DFT results

With r2SCAN with HSE06 band edges, we obtain for interstitial H in Bi2Ti2O7 (C2/m) (in the growth that favours it most) a formation energy with Fermi level in mid gap of 0.20 eV.
Calculations on K on Ba's site in Ba2AsSe3Br (Pnma) (site 4c at 0.13 0.25 0.14, in the growth that favours it most) with r2SCAN+rVV10 with HSE06 band edges (remark: further charges may be stable) yield a formation energy with Fermi level in mid gap of -0.23 eV.
With r2SCAN+rVV10 with HSE06 band edges, we obtain for a vacant Te site in ScSiTe3 (P-31m, No. 162) (in the growth limit that most favours this defect) a formation energy with Fermi level in mid gap of 2.18 eV.
Calculations on an O interstitial in Mg3ZnO4 (P-43m, No. 215) (in the growth limit that most favours this defect) with r2SCAN with HSE06 band edges (remark: further charges may be stable) yield a formation energy with Fermi level in mid gap of 2.55 eV.